cubic NiZnSn [No. 216] by DFT (r2SCAN) → volume of the conventional unit cell 203.3 Å³, number of atoms in the cell 12
TaAlN [P4/nmm] by TPSS → volume of the conventional unit cell (Z = 2) 78.76 Å³